{"formula": "Cu2FeCrO4", "sg": "P2/m", "xc": "r2SCAN+U", "unit cell volume [Å³]": 89.28, "number of atoms in the cell": 8}
{"formula": "NaIn₃Sb₂Te₂", "sg": "P4̄m2, #115", "xc": "SevenNet-0 (machine-learned potential)", "cell volume V [Å³]": 307.3, "number of atoms in the cell": 8, "volume per atom [Å³]": 38.41}
{"formula": "LiAmVF6", "sg": "P-31c", "xc": "r2SCAN+U", "unit cell volume [Å³]": 241.9, "number of atoms in the cell": 18}
{"formula": "Cs₂Ti₆V₂O₁₇ (cesium titanium vanadium oxide)", "sg": "C2/m, #12", "xc": "PBE+U", "conventional cell volume (Z = 2) [Å³]": 776.0, "volume per atom [Å³]": 14.37}
{"formula": "antifluorite K₂S", "xc": "DFT (LDA)", "unit cell volume [Å³]": 373.3, "number of atoms in the cell": 12, "volume per atom [Å³]": 31.11}
{"formula": "B32 LiCd", "xc": "DFT-r2SCAN", "cell volume (16 atoms) [Å³]": 296.5}
{"formula": "SrGeSn₂O₆", "sg": "Imm2, #44", "xc": "DFT-HSE06", "cell volume [Å³]": 266.7, "number of atoms in the cell": 20}
{"formula": "Ni4GaSn2Sb", "sg": "I4/mmm", "xc": "DFT-r2SCAN", "unit cell volume [Å³]": 271.0, "number of formula units Z": 2}
{"formula": "CuHg(SeO₃)₂", "sg": "P2₁/c, #14", "xc": "optB86b-vdW", "cell volume (Z = 4) [Å³]": 588.4}
{"formula": "SrPdSe", "sg": "I41md", "xc": "DFT-PBEsol", "cell volume V [Å³]": 276.1, "number of formula units Z": 4, "volume per atom [Å³]": 23.01}
{"formula": "RbAlTiO4", "sg": "P21", "xc": "DFT-r2SCAN", "unit-cell volume (14 atoms) [Å³]": 258.4}
{"formula": "Sr₂PtZnN (strontium platinum zinc nitride)", "sg": "P4/mmm, #123", "xc": "rev-vdW-DF2", "unit cell volume [Å³]": 112.1, "number of formula units Z": 1, "volume per atom [Å³]": 22.42}